r2SCAN+rVV10 gives orthorhombic Sr₅P₄ [No. 64] a Sr a-axis RMS displacement at 298 K of 0.097 angstrom, a √⟨u_b²⟩ of Sr at 298 K of 0.107 angstrom, a root-mean-square displacement of strontium along the c axis at 298 K of 0.102 angstrom, a P a-axis RMS displacement at 298 K of 0.098 angstrom, a √⟨u_b²⟩ of P at 298 K of 0.099 angstrom and a root-mean-square displacement of phosphorus along the c axis at 298 K of 0.101 angstrom.
HSE06 hybrid DFT gives Sr(Hf) in a-Hf–Si–O (16.7 at.% Hf, 16.7 at.% Si and 66.7 at.% O) (site average) (remark: this method missed its lab check; a learned potential made the glass) a vertical trap level above the valence band edge for q = -1 → -2 of 3.32 eV and a vertical (Franck–Condon) -1 → -2 transition level below the CBM of 2.61 eV.
r2SCAN+rVV10 predicts that monoclinic NaCaBeCl₅ [No. 15] has an energy above the convex hull of 39 meV per atom, a cohesive energy per atom of 3.92 eV atom⁻¹ and a mass per unit volume of 2.11 g/cm3.
r2SCAN + SOC gives trigonal BaSn(SO₄)₂ [No. 147] a valence-band spin-splitting energy of 0.00 meV, a valence-band spin-splitting coefficient α of 0.00 eV Å, a magnitude of the conduction-band spin splitting of 0.00 meV and a SOC-induced spin-splitting parameter α (conduction band) of 0.00 eV Å.
DFT-LDA gives SnS [P21/m] (on the lattice of SnSe) a directionally averaged hole effective mass (harmonic mean) of 0.279 m_e. As measured, unstrained SnS (orthorhombic, Pnma) has a hole mass of 0.95 m_e (density-of-states).
r2SCAN meta-GGA predicts that orthorhombic MgLu₂O₄ [No. 74] has an electron band mass of 0.39 m_e.
HSE06 hybrid DFT gives rhombohedral Rb₃Dy₃HfS₈ [No. 166] (remark: 4f levels left out) a calculated direct gap E_g^dir of 2.84 eV.
r2SCAN+rVV10 gives Cu2CdGeTe3S [Cm] (remark: may be too low, without LO-TO splitting) a phonon cut-off frequency ν_max of 326 cm^-1.
r2SCAN meta-GGA gives orthorhombic MoNiRh [No. 44] a Ni quadrupolar coupling constant C_Q (absolute value) of 3.61 MHz, a highest nuclear quadrupole resonance frequency of nickel of 1.83 MHz, an electric field gradient (EFG) V_zz at rhodium nuclei of 4.17 ×10²¹ V/m² and a (V_xx − V_yy)/V_zz at the Rh site of 0.51.
r2SCAN+rVV10 shifted to the HSE06 gap predicts that trigonal KCdSbCl₆ [No. 149] has a long-wavelength refractive index of 1.89, an ε_inf of 3.56, a n(589 nm) of 1.95, a long-wavelength birefringence of 0.031, a birefringence Δn at 589 nm of 0.035 and an Abbe value of 18.
r2SCAN+rVV10 predicts that ThSe (100)/TaTe₄ (100) has a work per unit area to separate the interface into two free surfaces of 1.13 J m-2, a minimum interfacial distance of 3.15 angstrom and a work function difference (ThSe minus TaTe₄) of -2.18 eV.
r2SCAN+rVV10 shifted to the HSE06 gap predicts that tetragonal Ac₂MgN₂Br₂ [No. 139] has an ordinary index n_o at 589 nm (E ⊥ c) of 2.37 and a refractive index n in the crystallographic c direction at λ = 589 nm of 2.49.